DFT results

Calculations on rhombohedral HgZn$_{3}$Te$_{4}$ [R3m, #160] with r²SCAN yield a cell volume (hexagonal axes) of 725.1 Å³ and a number of formula units Z of 3.
With PET-MAD-S 1.6 (machine-learned potential), we obtain for HfMoSe₅ [I4mm] a unit cell volume (Z = 2) of 564.8 Å³.
With MACE-MPA-0 (machine-learned potential), we obtain for tetragonal HfCoPdSi$_{2}$ [I$\bar{4}$m2, #119] a volume of the unit cell of 145.4 Å³ and a number of formula units Z of 2.
Calculations on cubic ScPdSn [F$\bar{4}$3m, #216] with LDA yield a conventional cell volume of 245.4 Å³ and a number of formula units Z of 4.
With rVV10, we obtain for HfTi2S6 [P-31m] a unit cell volume of 185.8 Å³, a number of atoms in the cell of 9 and a volume per atom of 20.65 Å³.
With r²SCAN, we obtain for hexagonal Ra$_{3}$Sr [P6$_{3}$/mmc, #194] a cell volume V (8 atoms) of 556.6 Å³ and a volume per atom of 69.57 Å³.
Calculations on BaRuGa2Al [P4/mmm] with r²SCAN yield a unit cell volume (Z = 1) of 112.7 Å³ and a volume per atom of 22.53 Å³.
Calculations on monoclinic NbMo$_{2}$Se$_{4}$ [C2/m, #12] with PBEsol yield a volume of the unit cell of 255.6 Å³ and a number of atoms in the cell of 14.
With PET-OMat-S (machine-learned potential), we obtain for orthorhombic TiIn [Pmma, #51] a cell volume (Z = 2) of 77.89 Å³.
Calculations on anatase TiO$_{2}$ [I4$_{1}$/amd, #141] with optB88-vdW yield a unit cell volume of 138.5 Å³ and a number of formula units Z of 4.
With PET-MAD-S 1.6+D3(BJ) (machine-learned potential), we obtain for triclinic K$_{2}$In$_{2}$AsP [P$\bar{1}$, #2] a unit cell volume of 353.1 Å³, a number of formula units Z of 2 and a volume per atom of 29.42 Å³.
With r²SCAN+rVV10, we obtain for RbTaB6O12 [P213] a unit cell volume (80 atoms) of 1040 Å³.
Calculations on tetragonal FeCo$_{2}$PtN [P4/mmm, #123] with SevenNet-0 (machine-learned potential) yield a unit-cell volume (Z = 1) of 53.65 Å³.
With revTPSS, we obtain for hexagonal Hf$_{6}$Bi$_{2}$P [P$\bar{6}$2m, #189] a unit-cell volume (9 atoms) of 187.4 Å³.
With CHGNet 0.3.0 (machine-learned potential), we obtain for NbPt2 [Immm] (remark: doubtful: it relaxed to a cell whose proportions differ from the given one's by over 8%) a cell volume (Z = 2) of 98.00 Å³ and a volume per atom of 16.33 Å³.
With r²SCAN+D3(BJ), we obtain for orthorhombic SbO$_{2}$At [Cmcm, #63] a unit cell volume (16 atoms) of 322.8 Å³ and a volume per atom of 20.17 Å³.